| Formula | Symmetry | Functional | Energy width ΔE of the hyperbolic window [eV] | Interband ε2 averaged over 800–2500 nm |
|---|---|---|---|---|
| YScPd4Al2 | P-6m2 | DFT-r2SCAN | 0.00 | 28 |